Calculated properties

Task: estimate the DFT-r2SCAN result for tetragonal ordered Cs0.5K1.5S [P-4m2, No. 115].
Answer: calculated density 2.351 g/cc, average distance from each atom to its closest neighbor 3.281 angstrom, lattice parameter a 5.395 angstrom, lattice constant c 7.629 angstrom and mean bond length between the S site and its 8 nearest neighbours 3.305 angstrom

Q: What does DFT-r2SCAN give for K2ZrSi2O7 [P21/c]?
A: The calculated density is 3.32 g/cc.
Measurements on it find a density of 3.28 g/cm³ (monoclinic, single crystal, X-ray density, X-ray diffraction).

Q: What does DFT-r2SCAN give for trigonal Lu3SeS2 [P-3m1, No. 164]?
A: The calculated density is 9.16 g/cc, the decomposition energy (negative if stable) is 17 meV per atom, the cohesive energy is 5.54 eV per atom and the total density of states (TDOS) at EF is 0.44 per eV per atom.

Q: What does r2SCAN+rVV10 give for Si0.76Zr0.24O0.348N1.101 glass (remark: a learned potential made the glass)?
A: The mass density (ρ) is 3.703 g/cc, the E is 188.975 GPa, the average cation coordination number is 4.508, the average distance between bonded atoms is 1.884 angstrom and the ΔEf is -1.632 eV per atom.

Task: estimate the r2SCAN+rVV10 result for Si0.6Y0.4O1.035N0.51 glass (remark: a learned potential made the glass).
Answer: mass density (ρ) 3.768 g/cc, E 116 GPa, average cation coordination number 4.95, average distance between bonded atoms 2.028 angstrom and ΔEf -2.67 eV per atom

Q: What does r2SCAN+rVV10 give for Sb28Se72 glass (remark: a learned potential made the glass)?
A: The mass density (ρ) is 5.00 g/cc.

Q: What does DFT-r2SCAN give for Sc3Ni7Si4 [C2/m]?
A: The calculated density is 5.93 g/cc, the decomposition energy (negative if stable) is 48 meV per atom, the cohesive energy is 5.27 eV per atom and the total density of states (TDOS) at EF is 0.57 per eV per atom.

Task: estimate the r2SCAN+rVV10 result for monoclinic BiTeSe [C2/m, No. 12] (remark: elastically unstable).
Answer: calculated density 7.00 g/cc

Task: estimate the DFT-r2SCAN result for non-crystalline Fe73B17Y10 (remark: a learned potential made the glass).
Answer: mass density (ρ) 6.818 g/cc and ΔEf 0.034 eV per atom

Task: estimate the r2SCAN+rVV10 result for amorphous Si68Al23Ca9 oxide (remark: a learned potential made the glass).
Answer: mass density (ρ) 2.515 g/cc, E 76.904 GPa, average cation coordination number 4.232, average distance between bonded atoms 1.764 angstrom and ΔEf -3.048 eV per atom

Q: What does r2SCAN+rVV10 give for Li5Si2 [R-3m]?
A: The calculated density is 1.52 g/cc, the decomposition energy (negative if stable) is -7 meV per atom, the cohesive energy is 2.82 eV per atom and the total density of states (TDOS) at EF is 0.14 per eV per atom.

Task: estimate the DFT-r2SCAN result for rhombohedral CuCa2O2Cl [R-3m, No. 166].
Answer: calculated density 3.24 g/cc and cohesive energy 4.94 eV per atom

Q: What does DFT-r2SCAN give for CaTcN2 [I-42d]?
A: The calculated density is 5.07 g/cc, the decomposition energy (negative if stable) is 198 meV per atom, the cohesive energy is 5.02 eV per atom and the total density of states (TDOS) at EF is 0.37 per eV per atom.

Task: estimate the r2SCAN+rVV10 result for tetragonal HgCuAgGeSe4 [I-4, No. 82].
Answer: calculated density 6.47 g/cc, decomposition energy (negative if stable) 12 meV per atom, cohesive energy 3.12 eV per atom and total density of states (TDOS) at EF 0.00 per eV per atom

Q: What does DFT-r2SCAN give for monoclinic Ag3ZrF7 (silver zirconium fluoride) [Cm, No. 8]?
A: The calculated density is 5.69 g/cc.

Task: estimate the r2SCAN+U result for monoclinic Pt2VO6 (platinum vanadium oxide) [C2/m, No. 12].
Answer: calculated density 9.01 g/cc and decomposition energy (negative if stable) 45 meV per atom